DFT results

Calculations on Sn7Se6Te (C2/m) (on the lattice of Ge7Se6Te) with DFT (LDA) yield a theoretical bandgap energy of 0.0 eV. Calculations on AlO(OH) (aluminum oxyhydroxide) (No. 8) with PBE0 yield a theoretical bandgap energy of 8.5 eV. Calculations on LaNiBi (No. 216) with DFT (r2SCAN) yield a theoretical bandgap energy of 0.5 eV. Calculations on Fe2RhSi (No. 216) with DFT (r2SCAN) yield a theoretical bandgap energy of 0.0 eV. Calculations on Li2NiSn2 (No. 141) with DFT (r2SCAN) yield a theoretical bandgap energy of 0.0 eV. With hybrid DFT (HSE06), we obtain for wurtzite MgTe (P63mc) a theoretical bandgap energy of 3.4 eV. Measurements on it find a band gap of 3.49 eV (β, wurtzite, direct). Calculations on Cd(NO3)Br (P21) with DD-r2SCANH with spin-orbit coupling yield a theoretical bandgap energy of 5.5 eV. Calculations on rock-salt LaSb (Fm-3m) with PBE+D3(BJ) yield a theoretical bandgap energy of 0.0 eV. Experimentally, LaSb (Fm-3m) has a band gap of 0 eV (NaCl type, a metal, no gap). Calculations on GeP3 (germanium triphosphide) (No. 166) with DFT (r2SCAN) yield a theoretical bandgap energy of 0.0 eV. Calculations on Ca3BN3 (No. 123) (-2.4% biaxial strain in the (001) plane) with MS2 yield a theoretical bandgap energy of 0.5 eV. Calculations on CuZn4PS3 (P3m1) with DD-RSH-CAM with spin-orbit coupling yield a theoretical bandgap energy of 1.1 eV. Calculations on CaSnSiO5 (C2/c) with DFT (r2SCAN) yield a theoretical bandgap energy of 4.3 eV.